{"compound": "tetragonal PtS", "method": "PBEsol0+SOC", "lowest ω_opt(Γ) (< 0 if imaginary) [cm⁻¹]": 115.7}
{"compound": "Cs2K2TiO4", "space_group": "I-42m", "method": "r2SCAN+rVV10", "electric field gradient (EFG) V_zz at oxygen nuclei [×10²¹ V/m²]": 0.64, "O quadrupolar asymmetry parameter η_Q": 0.63, "absolute value of the nuclear quadrupole coupling constant of oxygen [MHz]": 0.398, "highest-frequency O NQR line [MHz]": 0.112}
{"compound": "SrLaMnRuO6", "space_group": "Pc", "method": "r2SCAN+U", "calculated direct gap E_g^dir [eV]": 0.34}
{"compound": "CdAl4As4Se", "space_group": "R3m", "system": "carbon on the arsenic site (CAs), site 3a at 0 0 0.85, in the growth that favours it most", "method": "r2SCAN with HSE06 band edges", "formation energy in the 0 charge state with the Fermi level at the valence band maximum [eV]": 2.22, "formation energy in the -1 charge state with the Fermi level at the valence band maximum [eV]": 2.31}
{"compound": "NaPbSeI", "space_group": "R3m", "method": "rMS-RPBEl", "calculated electronic band gap [eV]": 2.26}
{"compound": "TaW2Se2S4", "space_group": "P3m1", "method": "r2SCAN+rVV10", "net magnetic moment μ [μB per atom]": 0.09}
{"compound": "Cd2ZnTe3", "space_group": "Cc", "system": "cadmium vacancy (VCd), site 4a at 0 0.08 0, in the growth that favours it most", "method": "r2SCAN+rVV10 with HSE06 band edges", "remark": "further charges may be stable", "formation energy in the +2 charge state with the Fermi level at the valence band maximum [eV]": 1.94, "formation energy in the +1 charge state with the Fermi level at the valence band maximum [eV]": 2.02, "formation energy in the 0 charge state with the Fermi level at the valence band maximum [eV]": 1.97, "formation energy in the -2 charge state with the Fermi level at the valence band maximum [eV]": 2.65}
{"compound": "Cu5Al3F24", "space_group": "C2/m", "method": "r2SCAN+U", "bulk modulus K [GPa]": 69}
{"compound": "CuZn2AlSe4", "space_group": "I-42m", "method": "DFT-HSE06", "largest principal value of the lattice thermal conductivity tensor at 300 K (HSE06, phonon BTE) [W/(m·K)]": 8.13}
{"compound": "Sc2NiIrIn4", "space_group": "Amm2", "method": "DFT-r2SCAN", "density of states at the Fermi level with spin-orbit coupling [per eV per atom]": 0.52}
{"compound": "InSiTe3", "space_group": "P-31m", "method": "r2SCAN+rVV10", "electric field gradient (EFG) V_zz at tellurium nuclei [×10²¹ V/m²]": 31.5, "Te quadrupolar asymmetry parameter η_Q": 0.01}
{"compound": "Ba2GeSb4S10", "space_group": "P42/mbc", "system": "iron on the antimony site (FeSb), site 8h at 0.04 0.84 0", "method": "r2SCAN+rVV10 with HSE06 band edges", "(+/0) donor level above the valence band [eV]": 0.02, "(+/0) donor level below the conduction band [eV]": 1.84, "(0/-) acceptor level above the valence band [eV]": 1.03, "(0/-) acceptor level below the conduction band [eV]": 0.82, "(-/3-) transition level above the valence band [eV]": 1.50, "(-/3-) transition level below the conduction band [eV]": 0.36}
{"compound": "Ga2Te5", "space_group": "I4/m", "system": "-1.2% biaxial strain in the (001) plane", "method": "DFT-r2SCAN", "lowest ω_opt(Γ) (< 0 if imaginary) [cm⁻¹]": 64.34, "κ_l,avg (300 K) [W/(m·K)]": 3.110, "lattice thermal conductivity κ_⊥ (normal to c) at 300 K [W/(m·K)]": 2.510, "κ_L along the c axis at 300 K [W/(m·K)]": 4.308, "κ_l,avg (300 K, no isotope scattering) [W/(m·K)]": 3.166}
{"compound": "MnRuPtZn", "space_group": "F-43m", "method": "DFT-r2SCAN", "optical absorption per unit volume of a small spherical particle in water between 400 and 700 nm [μm²/μm³]": 12, "optical absorption per unit volume of a small spherical particle in water between 700 and 1350 nm [μm²/μm³]": 4.1}
{"compound": "Y2VPt3Si4", "space_group": "P-4m2", "method": "DFT-r2SCAN", "max. atomic-sphere spin moment m_s [μB]": 1.85}
{"compound": "Th3P4-type Nd3Se4", "method": "r2SCAN+rVV10", "average Bader charge of Nd [e]": 1.75, "average Bader charge of Se [e]": -1.31}
{"compound": "CaNpCl6", "space_group": "R-3", "method": "r2SCAN+rVV10", "distance to the convex hull [meV per atom]": 0.0, "E_coh [eV per atom]": 4.29, "D_calc [g/cc]": 3.62, "formation energy with SOC [eV per atom]": -2.417}
{"compound": "CsKBiO3", "space_group": "C2/c", "method": "DFT-r2SCAN", "plasma frequency ω_p [eV]": 1.17, "√⟨v_F²⟩ [×10⁵ m/s]": 2.53, "ρ_0 × λ [×10⁻¹⁶ Ω m²]": 98.2, "smallest intraband plasma frequency [eV]": 0.17, "largest principal plasma frequency [eV]": 2.01, "resistivity scaling figure of merit ρλ for the best axis [×10⁻¹⁶ Ω m²]": 33.6}
{"compound": "NaSi", "space_group": "C2/c", "method": "diffusion Monte Carlo on cohesion (with LDA's fixed nodes)", "atomisation energy per atom calculated with diffusion QMC [eV per atom]": 2.90}
{"compound": "GeGa2O4", "space_group": "Ama2", "system": "+2% biaxial strain in the (010) plane, other dimensions held", "method": "DFT-PBEsol", "strain-induced change in total energy [meV per atom]": 5.434, "average in-plane normal stress (+ tensile, − compressive) [GPa]": 2.889}
{"compound": "ordered MnTe0.75Se0.25", "space_group": "P-6m2", "method": "DFT-r2SCAN", "electric field gradient (EFG) V_zz at selenium nuclei [×10²¹ V/m²]": -6.49, "Se quadrupolar asymmetry parameter η_Q": 0.00}
{"compound": "Ca3Pt4Cd8", "space_group": "Fm-3m", "method": "DFT-r2SCAN", "n(Pt 5d) per atom summed over filled states": 9.5, "DOS-weighted average of E − E_F over occupied Pt 5d states [eV]": -2.95, "n(Cd 4d) per atom summed over filled states": 10, "DOS-weighted average of E − E_F over occupied Cd 4d states [eV]": -9.14}
{"compound": "Pt6CuSb", "space_group": "P4/mmm", "system": "P4/mmm order with 33% unlike pairs", "method": "DFT-HSE06", "calculated electronic band gap [eV]": 0.00}
{"compound": "Ba3Cu4Sb4", "space_group": "C2/m", "method": "r2SCAN+rVV10", "shear modulus μ [GPa]": 32.0, "Young's modulus E [GPa]": 80.3, "Poisson's ratio": 0.26, "D_calc [g/cc]": 6.62, "bulk modulus −V(∂P/∂V) [GPa]": 53.9, "elastic anisotropy index Aᵁ": 0.12}